First-principles data

At the r2SCAN+rVV10 level, Se3 Sr1 Zr1 (Pnma, No. 62) shows an avg. Bader vol. (Sr) of 19.2 Å^3, an avg. Bader vol. (Zr) of 13.4 Å^3 and an avg. Bader vol. (Se) of 32.0 Å^3.